DFT results

DFT-r2SCAN gives TaNb₂Mo [P4/mmm, No. 123] a small-sphere absorption in water over the 400–700 nm range of 12 μm²/μm³ and a small-sphere absorption in water over the 700–1350 nm range of 4.6 μm²/μm³.
DFT-r2SCAN gives Mg4PdAl [I422] a small-sphere absorption in water over the 400–700 nm range of 15 μm²/μm³ and a small-sphere absorption in water over the 700–1350 nm range of 2.4 μm²/μm³.
DFT-r2SCAN predicts that SrCo2Ga2 [I4/mmm] has a small-sphere absorption in water over the 400–700 nm range of 20 μm²/μm³ and a small-sphere absorption in water over the 700–1350 nm range of 4.1 μm²/μm³.
DFT-r2SCAN gives MgPt₆Cu [Fm-3m, No. 225] a small-sphere absorption in water over the 400–700 nm range of 15 μm²/μm³ and a small-sphere absorption in water over the 700–1350 nm range of 2.6 μm²/μm³.
r2SCAN+rVV10 predicts that BiSb₂Se₄ [Cmcm, No. 63] has a small-sphere absorption in water over the 400–700 nm range of 11 μm²/μm³ and a small-sphere absorption in water over the 700–1350 nm range of 4.2 μm²/μm³.
DFT-r2SCAN gives Rh₂PtSb [P4/mmm, No. 123] a small-sphere absorption in water over the 400–700 nm range of 8.3 μm²/μm³ and a small-sphere absorption in water over the 700–1350 nm range of 2.0 μm²/μm³.
DFT-r2SCAN gives FeNi [P-6m2, No. 187] a small-sphere absorption in water over the 400–700 nm range of 13 μm²/μm³ and a small-sphere absorption in water over the 700–1350 nm range of 4.1 μm²/μm³.
DFT-r2SCAN predicts that LaY3Pt8 [P3m1] has a small-sphere absorption in water over the 400–700 nm range of 13 μm²/μm³ and a small-sphere absorption in water over the 700–1350 nm range of 4.6 μm²/μm³.
DFT-r2SCAN gives Hf3TaC4 [R-3m] a small-sphere absorption in water over the 400–700 nm range of 13 μm²/μm³ and a small-sphere absorption in water over the 700–1350 nm range of 11 μm²/μm³.
DFT-r2SCAN predicts that Hf2Zr2C3 [C2/m] has a small-sphere absorption in water over the 400–700 nm range of 15 μm²/μm³ and a small-sphere absorption in water over the 700–1350 nm range of 6.9 μm²/μm³.
DFT-r2SCAN gives Co₂RhIr [I-4m2, No. 119] a small-sphere absorption in water over the 400–700 nm range of 7.9 μm²/μm³ and a small-sphere absorption in water over the 700–1350 nm range of 2.9 μm²/μm³.
DFT-r2SCAN gives Ba₂Au₄In₃Bi [P-4m2, No. 115] a small-sphere absorption in water over the 400–700 nm range of 24 μm²/μm³ and a small-sphere absorption in water over the 700–1350 nm range of 4.9 μm²/μm³.
DFT-r2SCAN predicts that TiNi₂Al₃ [P4/mmm, No. 123] has a small-sphere absorption in water over the 400–700 nm range of 17 μm²/μm³ and a small-sphere absorption in water over the 700–1350 nm range of 5.8 μm²/μm³.
DFT-r2SCAN predicts that Ta3W [P2/m] has a small-sphere absorption in water over the 400–700 nm range of 14 μm²/μm³ and a small-sphere absorption in water over the 700–1350 nm range of 6.0 μm²/μm³.
DFT-r2SCAN gives Zn13Ga3 [Amm2] a small-sphere absorption in water over the 400–700 nm range of 13 μm²/μm³ and a small-sphere absorption in water over the 700–1350 nm range of 5.6 μm²/μm³.
DFT-r2SCAN predicts that Sn2TaNbS4 [P-6m2] has a small-sphere absorption in water over the 400–700 nm range of 18 μm²/μm³ and a small-sphere absorption in water over the 700–1350 nm range of 6.7 μm²/μm³.
DFT-r2SCAN gives TiTaMn2 [P4/mmm] a small-sphere absorption in water over the 400–700 nm range of 7.1 μm²/μm³ and a small-sphere absorption in water over the 700–1350 nm range of 5.5 μm²/μm³.
DFT-r2SCAN predicts that Sr₃Ta₂O₇ [I4/mmm, No. 139] has a small-sphere absorption in water over the 400–700 nm range of 23 μm²/μm³ and a small-sphere absorption in water over the 700–1350 nm range of 30 μm²/μm³.
DFT-r2SCAN gives YPdAgAu [F-43m, No. 216] a small-sphere absorption in water over the 400–700 nm range of 34 μm²/μm³ and a small-sphere absorption in water over the 700–1350 nm range of 2.2 μm²/μm³.
DFT-r2SCAN gives TiFe₂B₄ [Immm, No. 71] a small-sphere absorption in water over the 400–700 nm range of 15 μm²/μm³ and a small-sphere absorption in water over the 700–1350 nm range of 5.5 μm²/μm³.
DFT-r2SCAN gives Ac₂BiHO [I-4m2, No. 119] a small-sphere absorption in water over the 400–700 nm range of 8.4 μm²/μm³ and a small-sphere absorption in water over the 700–1350 nm range of 0.93 μm²/μm³.
DFT-r2SCAN predicts that V₃Pd₂ [I4/mmm, No. 139] has a small-sphere absorption in water over the 400–700 nm range of 11 μm²/μm³ and a small-sphere absorption in water over the 700–1350 nm range of 3.4 μm²/μm³.
DFT-r2SCAN predicts that Zr₂Cu₃Ga₄ [Cmce, No. 64] has a small-sphere absorption in water over the 400–700 nm range of 15 μm²/μm³ and a small-sphere absorption in water over the 700–1350 nm range of 5.3 μm²/μm³.
DFT-r2SCAN gives Pd₃Sn₂Se₂ [R-3m, No. 166] a small-sphere absorption in water over the 400–700 nm range of 15 μm²/μm³ and a small-sphere absorption in water over the 700–1350 nm range of 5.5 μm²/μm³.